Simulation summary

AgAsSe₂ (space group No. 166); r²SCAN; mean optical dielectric constant 28.18
BaAgIrF₆ (space group No. 149); r²SCAN; mean optical dielectric constant 2.50